Computed values

Crystal	Space group	Case	Functional	Work function Φ [eV]
Be₂Ni₃Si	P3̄m1, no. 164	(101̄1)-oriented surface, NM calculation	PBEsol	4.71
Nb₃Te₄	P6₃/m, no. 176	(101̄0)-oriented surface, top layer Te, then 2 Te	r²SCAN+rVV10	4.74
Hg₃Gd	P6₃/mmc, no. 194	(303̄1)-oriented surface	PBEsol	3.83
LuAuSi	P-6m2	(0001) surface, ending in Lu over Au	r²SCAN	3.24
AlZrHf₂	P4/mmm, no. 123	(101)-oriented surface, top layer HfAl, then HfZr	r²SCAN	3.67
FeNi2Pt	Cmcm	(001) surface	r²SCAN	5.11
LaPtSi2	Cmcm	(101) surface	r²SCAN	3.94
Al₈CuRh₂	C2/m, no. 12	(010)-oriented surface, 20.4 Å slab	OFR2	4.35